Calculated properties

When Fe₁₀O₁₁F₉ (Pm) is calculated with r2SCAN+U, the magnetic polarization J is 0.036 T.